Calculated properties

| formula | symmetry | theory | result |
|---|---|---|---|
| Ca2WTeO8 | #3 | r2SCAN | unit cell volume (12 atoms) 155.8 Å³ |
| GaSc3N4 | #44 | LDA | cell volume 198.6 Å³; number of formula units Z 2 |
| (NO)F·4HF | #9 | r²SCAN+rVV10 | unit cell volume (Z = 4) 470.4 Å³; volume per atom 10.69 Å³ |
| GaSb | #136 | r²SCAN+rVV10 | unit cell volume (Z = 4) 240.3 Å³ |
| Cu2GaAlTe2Se2 | #5 | PBEsol | volume of the conventional unit cell (16 atoms) 385.5 Å³ |
| SrScAgSSe2 | #63 | PBEsol | unit-cell volume (Z = 4) 530.8 Å³ |
| GaIn7N8 | Pmm2 | SevenNet-0 (machine-learned potential) | unit cell volume 249.7 Å³; number of formula units Z 1 |
| Hg3CdSe4 | I-42m | r²SCAN+rVV10 | volume of the unit cell (16 atoms) 461.9 Å³ |
| CoNi3GeSi3 | #6 | PBEsol | unit cell volume (Z = 1) 96.24 Å³ |
| TiCuAl3 | #156 | PET-MAD-S 1.6 (machine-learned potential) | cell volume V (Z = 1) 81.39 Å³ |
| USi | #62 | SevenNet-l3i5 (machine-learned potential) | unit cell volume 155.5 Å³; number of atoms in the cell 8 |
| Cs2HgSn3S8 | #19 | PBE+D3 | cell volume (56 atoms) 1692 Å³ |